DFT (r2SCAN) run on tetragonal ZnRhSi2 [#129], uniaxial strain ∥ [010]: +4.5% finished: average volume per atom = 14.7 Å^3/atom
DFT (r2SCAN) run on orthorhombic V3Hf4Ga [#47] (remark: doubtful; without LO-TO splitting) finished: maximum zone-center phonon frequency (no LO-TO splitting) = 225 cm⁻¹
evGW0 run on KBaB5O9 [P21/c], on the r2SCAN structure finished: calculated min. direct gap = 8.59 eV
vdW-DF-cx run on hexagonal NaCuS [#194] finished: frequency of the lowest Γ-point optical mode (negative values denote imaginary frequencies) = 75.33 cm⁻¹
DFT (r2SCAN) run on orthorhombic Ti3Pd2Al3 [#47] finished: worst-axis ρ0λ = 29.0 ×10⁻¹⁶ Ω m²
DFT (r2SCAN) run on monoclinic YMo [#12] finished: ρ = 6.30 g/cm³, energy relative to competing phases = 97 meV atom⁻¹, cohesion energy = 4.78 eV atom⁻¹, D(EF) = 0.81 per eV per atom
DFT (r2SCAN) run on tetragonal Sc3Ge [#86] finished: vF (rms) = 1.24 10⁵ m/s, plasma frequency along the a axis = 1.01 eV, unscreened plasma frequency along b = 1.01 eV, plasma frequency ωp along c = 1.73 eV
PET-OMat-S (machine-learned potential) run on tetragonal Cr5Al [#123] finished: frequency of the lowest Γ-point optical mode (negative values denote imaginary frequencies) = 139.7 cm⁻¹
DFT (r2SCAN) run on monoclinic Ag4CuF7 [#12] finished: d ln μ/d ln V of the magnetic moment μ = 0.02, bulk modulus under hydrostatic loading = 50.4 GPa
DFT (r2SCAN) run on IrPtGa2 [P4/mmm] finished: unscreened Drude plasma frequency ħω_p = 6.54 eV, lowest bare plasma energy over all polarisations = 5.57 eV, position of the lowest plasmon resonance = 18.74 eV, −Re(ε)/Im(ε) at a wavelength of 633 nm = 0.18, opaque-surface solar absorptance α_sol = 40 %, light transmittance τv of a 10 nm layer = 32 %
DFT (r2SCAN) run on LaPtIn [P-62m] finished: Tc (μ* = 0.10) = 2.3 K, Tc (μ* = 0.16) = 0.94 K
DFT (r2SCAN) run on tetragonal Zn4BeO5 [#82] finished: bulk modulus B0 = 162 GPa